Simulation summary

Formula  Space group  Method  Result
Li$_2$HCl$_3$  No. 166  vdW-DF-cx  net magnetic moment μ 0.0 μB/atom
KMg$_2$BiTe  No. 107  r²SCAN+rVV10  calculated band gap 1.6 eV